Cd(BrO3)2·2H2O in P212121, #19 was studied in r2SCAN+rVV10, where its energy above hull equals 99 meV/atom, its cohesive energy equals 2.99 eV/atom and its density equals 3.95 g/cm³.
Within HSE06 + SOC, MgSn2O3 in Pnma, #62 is found to have a undoped Seebeck coefficient (a, 900 K) of -67 μV/K and a undoped Seebeck coefficient (b, 900 K) of -654 μV/K.
molybdenum tetraphosphide (MoP4) in C2/c, #15 was studied in r2SCAN, where its reflectance (450 nm) equals 42 %, its reflectance (550 nm) equals 43 %, its reflectance (633 nm) equals 46 % and its reflectance (650 nm) equals 46 %.
Zr2Cr4Fe3C3 in C2/c, #15 was studied in r2SCAN, where its electrons per atom (filled shells, Zr 4d) equals 3.0, its band centre from the Fermi level (filled shells, Zr 4d) equals -2.87 eV, its electrons per atom (filled shells, Cr 3d) equals 5.1, its band centre from the Fermi level (filled shells, Cr 3d) equals -2.45 eV, its electrons per atom (filled shells, Fe 3d) equals 6.6 and its band centre from the Fermi level (filled shells, Fe 3d) equals -2.65 eV.